- Ni3Fe3CoMn (space group P-4m2, No. 115): PBE (remark: not the ground state) unit cell volume (Z = 1) 91.83 Å³